Simulation summary

* TiSnO4 (No. 186): rigid-ion Morse (force field) cell volume (Z = 2) 312.1 Å³